Simulation summary

crystal & space group & theory & remark & result \\
\hline
MgV$_2$O$_6$ & C2/m & DFT (PBE) & - & cell volume (Z = 2) 246.7 Å³ \\
Co$_2$TeO$_6$ & P4$_2$/mnm & PBE+U & - & unit cell volume 192.4 Å³; number of atoms in the cell 18; volume per atom 10.69 Å³ \\
LaFePdSb$_2$ & P4/nmm & r2SCAN meta-GGA & - & cell volume V 212.0 Å³; number of atoms in the cell 10 \\
GaAlPN & P$\bar{4}$m2 & r2SCAN meta-GGA & - & volume of the conventional unit cell 120.9 Å³; number of formula units Z 2; volume per atom 15.12 Å³ \\
δ-WN & P$\bar{6}$m2 & r2SCAN meta-GGA & - & cell volume (Z = 1) 20.37 Å³ \\
Ba$_2$SnIn & Cm & r2SCAN meta-GGA & - & unit cell volume 377.3 Å³; number of formula units Z 2; volume per atom 47.17 Å³ \\
Cd2SiO4 & Fddd & r2SCAN meta-GGA & - & volume of the conventional unit cell (56 atoms) 700.6 Å³; volume per atom 12.51 Å³ \\
InS & Pnnm & MACE-MPA-0 (machine-learned potential) & doubtful: it relaxed to a cell whose proportions differ from the given one's by over 8% & unit cell volume 199.4 Å³; number of formula units Z 4 \\